First-principles data

Zn₃GaAlS₆ (R3m, No. 160) by BEEF-vdW → unit cell volume (hexagonal axes) 669.5 Å³, number of atoms in the cell 33
Cs₂MoBrCl₆ (P1̄, No. 2) by r²SCAN+U+rVV10 → volume of the unit cell 316.2 Å³, number of atoms in the cell 10